Ca2BN2H (No. 62) (at 300 K) was studied in DFT (r2SCAN), where its median phonon group velocity (heat-carrying modes, minimum-κ direction) equals 2.3 km/s and its median relaxation time of heat-carrying phonons along the lowest-κ direction equals 5.8 ps.

MgAl2GeN4 (Pmn21) (temperature: 300, mass of: Ge, mass: 27.0) was studied in Boltzmann equation in r2SCAN, with Ge's mass set to 27, where its relative coherence contribution to the lattice thermal conductivity at room temperature (BTE, r2SCAN, one element's mass changed) equals 0.30 %, its relative weight of four-phonon processes in the scattering of heat-conducting phonons at room temperature after changing the mass of one atomic species (r2SCAN Boltzmann transport) equals 2.0 %, its mean free path above which phonons carry half of the heat at room temperature (Boltzmann transport equation, r²SCAN, altered mass for one element) equals 280.0 nm, its a-axis lattice thermal conductivity κ_lat at room temperature with mass substitution on one element (r2SCAN, phonon BTE) equals 114.92 W/(m·K), its κ_l,b (300 K, BTE, r2SCAN, mass substitution on one element) equals 115.01 W/(m·K) and its phonon thermal conductivity in the c direction at room temperature from the BTE with r2SCAN force constants and one element assigned a different mass equals 124.13 W/(m·K).

The (150) surface of LaAg4Ga2 (Cmmm) was studied in DFT (PBEsol), where its workfunction equals 4.0 eV.

NdB6 (No. 221) was studied in DFT (r2SCAN), where its electric field gradient (EFG) V_zz at neodymium nuclei equals 0.00 ×10²¹ V/m², its electric field gradient (EFG) V_zz at boron nuclei equals -1.09 ×10²¹ V/m², its B quadrupolar asymmetry parameter η_Q equals 0.00, its magnitude of e²qQ/h at the B site equals 1.07 MHz and its highest nuclear quadrupole resonance frequency of boron equals 0.537 MHz.

Within DFT (r2SCAN), MgNiAu2 (I-4m2) is found to have a second-order elastic constant C11 of 170 GPa, a second-order elastic constant C12 of 126 GPa, a second-order elastic constant C13 of 113 GPa, a second-order elastic constant C33 of 192 GPa, a second-order elastic constant C44 of 53.7 GPa and a second-order elastic constant C66 of 75.3 GPa.

Within DFT (r2SCAN), YZnGe (No. 194) is found to have a real part ε_1 of the complex permittivity for 633 nm light of 8.0 and an imaginary part of the dielectric function at 633 nm of 25.

Within r2SCAN with spin–orbit coupling, negative charge carriers (e⁻) in B2 TiOs (No. 221) (remark: The undoped crystal's own electrons and holes change the coefficient by 10 μV/K or more up to 10²¹ per cm³ at 300 K, up to 10²¹ at 600 K and up to 10²¹ at 900 K, and the second set's often at heavier doping and lower temperature too. Those values, of which some even have their sign reversed, hang on the overlap, and on giving electrons and holes the same relaxation time. HSE06 gives these bands no gap) is found to have a thermopower S with 1e+18 carriers/cm³ at room temperature of 3 μV K⁻¹, a thermopower S with 1e+19 carriers/cm³ at room temperature of 3 μV K⁻¹, a thermopower S with 1e+20 carriers/cm³ at room temperature of 3 μV K⁻¹ and a thermopower S with 1e+21 carriers/cm³ at room temperature of 2 μV K⁻¹.

NiO2 (No. 186) was studied in r2SCAN and r2SCAN+U and r2SCAN+U+rVV10 (remark: signs depend on the cell's orientation), where its electronic part of the linear electro-optic coefficient r51 equals 0.37 pm/V, its electronic part of the linear electro-optic coefficient r33 equals -0.26 pm/V and its electronic part of the linear electro-optic coefficient r13 equals 0.12 pm/V.